rubidium lutetium selenide (RbLuSe2) in R-3m (calculated at 300 K) was studied in r2SCAN+rVV10, where its frequency ω at which the normalized cumulative κ_L of 100 nm grains reaches 50% equals 57 cm⁻¹ and its frequency ω at which the normalized cumulative κ_L of 100 nm grains reaches 90% equals 112 cm⁻¹. Within r2SCAN, NdEuCuS3 in Pnma is found to have a Bader volume averaged over Nd sites of 18.8 Å3, a Bader volume averaged over Eu sites of 19.2 Å3, a Bader volume averaged over Cu sites of 13.0 Å3 and a Bader volume averaged over S sites of 25.5 Å3. Sr2ZnAsN in P4/mmm was studied in HSE06, where its calculated electronic band gap equals 0.00 eV. Within r2SCAN+rVV10, manganese molybdenum selenide (MnMoSe4) in P-6m2 is found to have a Mn 3d electron count per atom (filled states) of 5.5, a DOS-weighted average of E − E_VBM over occupied Mn 3d states of -3.04 eV, a Mo 4d electron count per atom (filled states) of 5.2, a DOS-weighted average of E − E_VBM over occupied Mo 4d states of -3.01 eV, a Se 4p electron count per atom (filled states) of 4.3 and a DOS-weighted average of E − E_VBM over occupied Se 4p states of -3.47 eV. VMnRu2 intermetallic in P4/mmm was studied in r2SCAN+SOC, where its orbital moment of V for c-axis magnetisation equals 0.006 μ_B, its orbital moment of Ru for c-axis magnetisation equals -0.009 μ_B, its orbital moment μ_L of V for spins parallel to the a axis equals 0.003 μ_B and its orbital moment μ_L of Ru for spins parallel to the a axis equals -0.017 μ_B. Within r2SCAN, tantalum cobalt boride (TaCoB2) in Pnma is found to have a ⟨ε_2^inter⟩ (800–2500 nm) of 51. Within HSE06, wurtzite GaAs in P63mc (+3% biaxial strain in the (11-20) plane) is found to have a calculated electronic band gap of 0.65 eV. Measurements on unstrained GaAs (phase not stated) find a band gap of 1.4 eV (cesiated surface). Pd2Ba2Si3Ge3 in C2 was studied in PET-OMat-S (machine-learned potential), where its ΔE_f equals -0.50 eV atom⁻¹. CdZn3Be2Se2Te4 in C2 (uniaxial strain ∥ [100]: +2%) was studied in PET-OMat-S (machine-learned potential), where its softest optical mode frequency at q = 0 (negative if unstable) equals 42.20 cm⁻¹. Free holes in InGeSe3 in P-31m was studied in r2SCAN+SOC (remark: The undoped crystal's own electrons and holes change the coefficient by 10 μV/K or more up to 10¹⁸ per cm³ at 900 K, and the second set's often at heavier doping and lower temperature too. Those values hang on the gap, and on giving electrons and holes the same relaxation time. r2SCAN usually makes a gap too narrow. HSE06 gives these bands a gap of 1.38 eV), where its 300 K Seebeck coefficient when doped to 1e+18 carriers per cubic centimeter equals 611 μV K⁻¹, its 300 K Seebeck coefficient when doped to 1e+19 carriers per cubic centimeter equals 413 μV K⁻¹, its 300 K Seebeck coefficient when doped to 1e+20 carriers per cubic centimeter equals 217 μV K⁻¹ and its 300 K Seebeck coefficient when doped to 1e+21 carriers per cubic centimeter equals 57 μV K⁻¹. Within Boltzmann equation in the hybrid HSE06, LaSeS in P21/c (temperature: 300) (remark: k-mesh untested) is found to have a Tr(κ_ph)/3 at 300 K at the HSE06 level of 2.22 W m-1 K-1, a κ_L along the lowest-κ direction at 300 K (HSE06, BTE) of 2.07 W m-1 K-1 and a lattice thermal conductivity anisotropy ratio κ_max/κ_min at 300 K (BTE, HSE06) of 1.13. The (100) face of barium niobium tungsten nitride (Ba2NbWN5) in Cmc21 (Ba2NbWN5-terminated, with Ba2NbWN5 beneath) was studied in r2SCAN, where its E_surf equals 1.03 J/m^2.